First-principles data

GAM predicts that Hf2Se8SiZr (space group P-42m, tetragonal) has a cell volume of 284.3 Å³ and a number of atoms in the cell of 12. DFT (PBEsol) gives Zr2Mo intermetallic (space group C2/m, monoclinic) a cell volume of 116.5 Å³ and a number of atoms in the cell of 6. DFT (PBEsol) gives strontium calcium osmium hydride (SrCaOsH6) (space group F-43m, cubic) a cell volume (Z = 4) of 400.0 Å³. PET-OMat-S (machine-learned potential) gives SrMg intermetallic (space group Cmmm, orthorhombic) a cell volume of 145.8 Å³ and a number of atoms in the cell of 4. DFT (PBEsol) gives ThCuSn intermetallic (space group P-6m2, hexagonal) a cell volume (Z = 2) of 138.0 Å³. HSE06+D3 predicts that IPTe (space group R3m, rhombohedral) has a cell volume (hexagonal axes, 9 atoms) of 249.5 Å³. PET-OMAD-S (machine-learned potential) predicts that AlGa3N2P2 (space group Cm, monoclinic) has a cell volume of 242.3 Å³ and a number of formula units Z of 2. GFN1-xTB (tight binding) gives wurtzite GaN a cell volume of 51.83 Å³ and a number of atoms in the cell of 4. HSE06+D3 gives Cs2AgInCl6 double perovskite (space group Fm-3m) a cell volume of 1129 Å³ and a number of atoms in the cell of 40. DFT (PBEsol) predicts that magnesium copper oxide (Mg2Cu3O5) (space group Imm2, orthorhombic) has a cell volume of 228.0 Å³ and a number of formula units Z of 2. PET-OMat-S (machine-learned potential) predicts that As3Ga2In2P (space group Fmm2, orthorhombic) has a cell volume (32 atoms) of 827.0 Å³. MEAM (force field) predicts that Ca (space group Im-3m, cubic) has a cell volume of 85.94 Å³ and a number of atoms in the cell of 2.